At the r²SCAN+rVV10 level, La₆SbSe₃S₂ (C2/m) shows an EFG Vzz (Sb) of 1.11 ×10²¹ V/m², a (Vxx − Vyy)/Vzz at the Sb site of 0.15, a magnitude of CQ(Sb) of 14.6 MHz, a position of the highest-frequency peak in the antimony NQR spectrum of 4.36 MHz, an EFG Vzz (S) of -0.63 ×10²¹ V/m² and a (Vxx − Vyy)/Vzz at the S site of 0.26.
At the r²SCAN level, Sc₄NbRh₅ (P4/mmm) shows an EFG Vzz (Nb) of 1.11 ×10²¹ V/m², a (Vxx − Vyy)/Vzz at the Nb site of 0.00, a magnitude of CQ(Nb) of 8.60 MHz and a position of the highest-frequency peak in the niobium NQR spectrum of 1.43 MHz.